First-principles data

## GeNi$_2$Pt$_2$Si$_3$ [Pm]
PBE results
unit cell volume: 113.4 Å³
number of atoms in the cell: 8

## MnO$_8$P$_2$Tl [R$\bar{3}$]
r²SCAN+U results
unit cell volume (hexagonal axes): 425.2 Å³
number of formula units Z: 3

## C$_4$Si$_3$Sn$_5$ [P3m1]
PBEsol results
unit cell volume: 207.6 Å³
number of formula units Z: 1

## W2Ru6SiGe3 [I4mm]
r²SCAN results
unit cell volume: 329.9 Å³
number of atoms in the cell: 24

## As$_2$Se$_3$ [P2$_1$/c]
PET-MAD-S 1.6+D3(BJ) (machine-learned potential) results
unit cell volume (20 atoms): 523.0 Å³

## FNbO$_3$Sn [Pna2$_1$]
r²SCAN results
unit cell volume (24 atoms): 344.4 Å³
volume per atom: 14.35 Å³

## Bi$_2$Hf$_6$Sn [P$\bar{6}$2m]
PBEsol results
unit cell volume (9 atoms): 200.5 Å³
volume per atom: 22.28 Å³

## Mo2Rh [Fd-3m]
HISS results
unit cell volume: 364.1 Å³
number of atoms in the cell: 24
volume per atom: 15.17 Å³